First-principles data

| compound | symmetry | system | method | remark | result |
|---|---|---|---|---|---|
| Pd15YLa4 | P4/mmm, No. 123 | - | r2SCAN | - | enthalpy of formation -0.83 eV per atom |
| IrLaSiP | P4/nmm, No. 129 | neutral point defect Si(Ir), 32-atom cell, from the pure elements | r2SCAN | - | energy of formation 2.51 eV |
| AcTeBr | Pnma, No. 62 | - | r2SCAN+rVV10 | - | minimum Ac–Br interatomic distance 3.20 Å; minimum Ac–Te interatomic distance 3.41 Å |
| melt-quenched amorphous (In2O3)0.45(Al2O3)0.28(Ga2O3)0.27 | - | - | r2SCAN+rVV10 | a learned potential made the glass | mass density 5.434 g cm⁻³; E 118.443 GPa; avg. CN of cations 4.938; average bond length d_avg 1.991 Å; formation energy -2.233 eV per atom |